DFT results

r²SCAN's bands fitted to HSE06's (without spin-orbit coupling) gives Ba3BiBO3 (#194) (temperature: 900, bands: hse06, carriers: holes, doping: 19) a HSE06 band gap of the band structure used of 2.29 eV.